Calculated properties

strontium titanate (SrTiO3) (space group Imma), H at an interstitial site
functional: DD-RSH-CAM
remark: By its imaginary polar vibration the perfect crystal would distort at 0 K, and these numbers are for the undistorted form
E(+1/0) - E_VBM: 4.31 eV
donor ionization energy (+1/0): 0.00 eV

yttrium orthosilicate (Y2SiO5) (space group P2_1/c), H at an interstitial site
functional: DD-RSH-CAM
remark: further charges may be stable
E(+1/−1) - E_VBM: 5.42 eV
E_CBM - E(+1/−1): 2.76 eV

HfNiIrPt (space group Pmmm)
functional: r2SCAN
lightness (L*): 78
CIE a*: 1
CIE b*: -6
metric chroma C*_ab: 6

Y3ScO6 (yttrium scandium oxide) (space group Cmc2_1), N atom occupying an O lattice site, site 4a: 0 0.48 0.83
functional: HSE06
acceptor ionization energy (0/−1): 2.06 eV
E_CBM - E(0/−1): 3.34 eV

Mg-Au-In compound Mg5Au6In (space group Immm)
functional: r2SCAN
interband imaginary permittivity ε″ at 0.5 eV: 110
interband imaginary permittivity ε″ at 0.75 eV: 47
interband imaginary permittivity ε″ at 1 eV: 32
interband imaginary permittivity ε″ at 1.25 eV: 32
interband imaginary permittivity ε″ at 1.5 eV: 39
interband imaginary permittivity ε″ at 2 eV: 15

orthorhombic SiS2(010) on top of tetragonal NdOBr(001)
functional: r²SCAN+rVV10
ideal work of separation: 0.285 J/m²
shortest distance across the interface: 3.60 Å
interface dipole Δ: -0.357 eV

HfSi2C3 (space group Imm2)
functional: PBEsol
volume: 11.9 Å^3/atom

Y-Ru-Rh compound Y2RuRh (space group P4/mmm)
functional: r2SCAN
nearest-neighbour Y–Rh distance: 2.95 Å
nearest-neighbour Y–Ru distance: 2.95 Å